Calculated properties

tetragonal WTaAl2 (P4/mmm, No. 123), in the unit cell of TiTaAl2 by PET-OMAD-S (machine-learned potential) (remark: without LO-TO splitting) → highest phonon wavenumber at q = 0 (without LO–TO splitting) 323 cm-1
zinc-blende BSb by PBEsol (remark: without LO-TO splitting) → highest phonon wavenumber at q = 0 (without LO–TO splitting) 597 cm-1
rhombohedral KO3Br (R3m, No. 160), +3.6% equibiaxial strain in (0001) by PBEsol (remark: without LO-TO splitting) → highest phonon wavenumber at q = 0 (without LO–TO splitting) 769 cm-1
rhombohedral ordered Si0.5Sn0.5 (R-3m, No. 166) by PBEsol (remark: without LO-TO splitting) → highest phonon wavenumber at q = 0 (without LO–TO splitting) 381 cm-1